Within SevenNet-0 (machine-learned potential), Ru replacing Mg (Ru_{Mg}) (4-fold site) in low-pressure magnesium boron nitride (substitution level 1/18) is found to have a substitution energy E_sub of 3.34 eV. Within r2SCAN, Pb replacing Ti (Pb_{Ti}) (7-fold site) in Ti5Se4 [I4/m] (substitution level 1/15) is found to have a substitution energy E_sub of 3.61 eV. Within HSE06, Ga substituting for Au (8-fold site) in Sr3Au9Ag2 [C2/m] (1 in 18) is found to have a substitution energy E_sub of -0.15 eV. Sb replacing As (Sb_{As}) (site 2 of 3) in Sr2MnCu3As4 [P-4m2] (substitution level 1/16) was studied in MACE-MPA-0 (machine-learned potential) (remark: not the ground state), where its substitution energy E_sub equals 0.47 eV. Within r²SCAN+D3(BJ)-ATM, Re replacing Cd (Re_{Cd}) in Cu2CdGeTe4 [I-42m] (substitution level 1/4) is found to have a substitution energy E_sub of 3.41 eV. Ga substituting for Hg (site 3 of 3) in Hg3Zn5S6Se2 [P3m1] (1 in 9) was studied in r²SCAN+SOC (remark: doubtful: it includes the strain energy of another functional's geometry), where its substitution energy E_sub equals -0.25 eV. Co replacing Pd (Co_{Pd}) in PdSn5 [Fmmm] (substitution level 1/4) was studied in BEEF-vdW (remark: doubtful: it includes the strain energy of another functional's geometry), where its substitution energy E_sub equals 1.28 eV. Cu replacing Mg (Cu_{Mg}) in MgIn8 [I4/mmm] (substitution level 1/4) was studied in r²SCAN+D3(BJ)-ATM (remark: doubtful), where its substitution energy E_sub equals 0.98 eV. Within r2SCAN, Cu replacing Pb (Cu_{Pb}) (next to 5 S and 1 Se) in Pb7SnS6Se2 [P-1] (substitution level 1/14) is found to have a substitution energy E_sub of 1.46 eV. Bi substituting for Se (next to 3 Zr) in Zr2TiSe3Te3 [Cm] (1 in 9) was studied in rVV10, where its substitution energy E_sub equals 2.25 eV. In replacing Ge (In_{Ge}) in BaMgAgGe2 [I-4m2] (substitution level 1/18) was studied in vdW-DF-cx (remark: doubtful: it includes the strain energy of another functional's geometry), where its substitution energy E_sub equals 0.48 eV. Ni substituting for V in AlB2-type VB2 [P6/mmm] (1 in 8) was studied in HSE06 (remark: doubtful: it includes the strain energy of another functional's geometry), where its substitution energy E_sub equals 3.24 eV. Br replacing Se (Br_{Se}) (site 1 of 3) in ordered Sc2S0.5Se2.5 [C2/m] (substitution level 1/15) was studied in PET-MAD-S 1.6 (machine-learned potential), where its substitution energy E_sub equals -0.12 eV. P replacing S (P_{S}) (site 4 of 4) in Hg2ZnS2Se [Cm] (substitution level 1/12) was studied in r2SCAN, where its substitution energy E_sub equals 1.79 eV. In replacing Pb (In_{Pb}) (next to 2 S and 4 Te) in Pb6SSeTe4 [P1] (substitution level 1/18) was studied in PET-OMAD-S (machine-learned potential) (remark: doubtful), where its substitution energy E_sub equals 0.32 eV. Within r2SCAN, Re replacing Ti (Re_{Ti}) in LiNbO3-type zinc metatitanate (substitution level 1/8) (remark: doubtful) is found to have a substitution energy E_sub of 5.89 eV. Al replacing Si (Al_{Si}) in ZrCoSi [P4/nmm] (substitution level 1/8) was studied in HSE06, where its substitution energy E_sub equals 1.40 eV. Ag replacing Cu (Ag_{Cu}) (next to 8 Cu and 4 Rh) in RhNiCu6 [P4/mmm] (substitution level 1/24) was studied in LDA (remark: doubtful: it includes the strain energy of another functional's geometry), where its substitution energy E_sub equals 0.66 eV. Within vdW-DF-C09, Br replacing I (Br_{I}) (site 2 of 2) in gallium diiodide [C2] (substitution level 1/16) (remark: doubtful) is found to have a substitution energy E_sub of -0.24 eV. Pt replacing Ir (Pt_{Ir}) in Sr2IrCoSi2 [P-4m2] (substitution level 1/4) was studied in AM05 (remark: doubtful: it includes the strain energy of another functional's geometry), where its substitution energy E_sub equals -0.12 eV. Within r2SCAN, Ti replacing Zr (Ti_{Zr}) (site 3 of 3) in Zr5C3N2 [C2/m] (substitution level 1/15) is found to have a substitution energy E_sub of 0.55 eV. Within HSE06, Ag replacing Pb (Ag_{Pb}) (site 1 of 2) in Pb7SnS8 [I4/mmm] (substitution level 1/14) (remark: doubtful: it includes the strain energy of another functional's geometry) is found to have a substitution energy E_sub of 1.31 eV. Within MACE-MPA-0 (machine-learned potential), Al substituting for Zn in Ca3Pt7Zn2 [C2/m] (1 in 6) is found to have a substitution energy E_sub of -0.89 eV. Bi incorporated on the Al sublattice (site 1 of 2) in rhombohedral aluminum carbide (1 in 28) was studied in PBEsol, where its substitution energy E_sub equals 6.53 eV. Br replacing Cl (Br_{Cl}) (2-fold site) in potassium manganese chloride [I4/mcm] (substitution level 1/24) was studied in r2SCAN, where its substitution energy E_sub equals 0.45 eV. Cs replacing Ba (Cs_{Ba}) in BaPtBi [P-6m2] (substitution level 1/8) was studied in r2SCAN, where its substitution energy E_sub equals 2.19 eV. Within r²SCAN+D3(BJ)-ATM+SOC, Si replacing Ge (Si_{Ge}) in Zr5Ge3 [P63/mcm] (substitution level 1/12) (remark: doubtful: it includes the strain energy of another functional's geometry) is found to have a substitution energy E_sub of 0.01 eV. Within r2SCAN, Ti replacing Hf (Ti_{Hf}) (next to 2 S and 4 Se) in a sheet of Hf2Zr3S7Se3 (substitution level 1/4) is found to have a substitution energy E_sub of 0.94 eV. Rb replacing Cs (Rb_{Cs}) (site 1 of 2) in Cs3RhF6 [R-3] (substitution level 1/9) was studied in BLYP, where its substitution energy E_sub equals -0.05 eV. Cl replacing Se (Cl_{Se}) (site 2 of 4) in TiHf2TaSe8 [P2/m] (substitution level 1/16) was studied in r²SCAN+D3(BJ) (remark: doubtful: a reported test of magnetic order or of stability may not show what is said of it), where its substitution energy E_sub equals -0.64 eV. Within PET-OMat-S (machine-learned potential), Cd replacing Ag (Cd_{Ag}) in Ag2HgSnSe2Te2 [C2] (substitution level 1/8) is found to have a substitution energy E_sub of -0.61 eV. Within MS1, Al replacing Ge (Al_{Ge}) in a sheet of SnGeTe3 (substitution level 1/6) (remark: doubtful: it includes the strain energy of another functional's geometry) is found to have a substitution energy E_sub of -0.64 eV.